DFT results

| Compound | Symmetry | Case | Theory | Result |
|---|---|---|---|---|
| W4ZrY | #216 | - | DFT (r2SCAN) | interband ε2 (0.5 eV) 92; interband ε2 (0.75 eV) 54; interband ε2 (1 eV) 40; interband ε2 (1.25 eV) 29; interband ε2 (1.5 eV) 26; interband ε2 (2 eV) 34 |
| MgAu3 | #139 | +1% uniaxial strain along [001] | AM05 | density of states within about 0.2 eV of the Fermi level 0.301 states/eV per atom; mean Fermi velocity 11.32 10⁵ m/s |
| Ba2Br5 | #72 | -0.75% biaxial strain in the (001) plane | hybrid DFT (HSE06) | theoretical band gap 0.00 eV |
| GaZn2Pd4Mg | #123 | - | DFT (r2SCAN) | bulk modulus 143 GPa |
| BiLaSr | #139 | - | DFT (r2SCAN) | width of the hyperbolic range of photon energy 0.37 eV; chroma C* 5; lightness L* 66; redness a* 0.00; yellowness b* -5; least plasma energy over polarisations 0.74 eV |
| Ta2Se3 | #11 | - | HSE12s+SOC | theoretical band gap 0.00 eV |
| BeHgRbF6 | #5 | - | r²SCAN shifted to the HSE06 gap | refractive index at long wavelengths 1.64; electronic permittivity 2.70; refractive index at 589 nm 1.40; birefringence at long wavelengths 0.138; birefringence at 589 nm 0.465; onset of direct absorption at 1 per μm 2.05 eV |
| beta-B2O3 (010) surface | #36 | - | DFT (r2SCAN) | surface ionization energy 8.26 eV |